r²SCAN gives L12 ErAl₃ an elastic tensor component C11 of 182 GPa, an elastic tensor component C12 of 38.3 GPa and an elastic tensor component C44 of 73.7 GPa.
r²SCAN predicts that Ag₆AuF₁₂ (P-1) has an elastic tensor component C24 of -2.9 GPa, an elastic tensor component C25 of 2.9 GPa, an elastic tensor component C26 of 2.8 GPa, an elastic tensor component C34 of 4.0 GPa and an elastic tensor component C35 of -0.1 GPa.